First-principles data

* Ir4Zn2GaAl (P4/mmm), partner: Cu(111): a learned potential, on a structure that it relaxed and DFT didn't interfacial work of adhesion to (111)-oriented copper, with both relaxation and energies from an ML potential rather than DFT 4.32 J m-2, wetting ratio with Cu(111) from a machine-learned potential (structure relaxed with that potential, not with DFT) 1.21